At the r²SCAN level, HfVP (space group Pnma) shows an energy above hull of 0.0 meV/atom, a cohesive energy of 5.98 eV/atom, a states at Fermi level of 0.42 per eV per atom, an unenhanced Sommerfeld coefficient of 2.94 mJ/(mol K²), a density of 9.71 g/cm³ and a formation energy with spin-orbit coupling of -1.174 eV/atom. At the r²SCAN level, Ba2Sr3Zn4 (space group P21/c) shows an energy above hull of 40 meV/atom, a cohesive energy of 1.85 eV/atom, a states at Fermi level of 0.84 per eV per atom, an unenhanced Sommerfeld coefficient of 17.82 mJ/(mol K²) and a density of 4.05 g/cm³. According to PBEsol+DMFT at 600 K with a fixed double counting, Zn₂CrN₃ (space group Cmc2₁) (double counting: fixed, bands: pbesol, kelvin: 600) has a magnetic ions' share of the states at the poorer edge of the gap by DMFT, taken as 0 if there is no gap or a wide band sets it of 0.00 % and an electronic heat capacity coefficient by DMFT of 28.2 mJ/(mol K²). According to r²SCAN, BaPt₂Al₉ (space group I4₁/amd) has an energy above hull of 57 meV/atom, a cohesive energy of 4.36 eV/atom, a states at Fermi level of 0.34 per eV per atom, an unenhanced Sommerfeld coefficient of 9.5 mJ/(mol K²), a density of 6.02 g/cm³ and a formation energy with spin-orbit coupling of -0.542 eV/atom.